Computed values

formula	case	functional	remark	shift of the electron barrier (doped less clean) [eV]
TiGe2(010)/Ge(001) contact with As dopant atoms on interfacial Ge sites	1.24 x 10^14 cm^-2	DFT-r2SCAN	the Fermi level reaches a band edge; an idealized interface; this method failed its lab check	0.00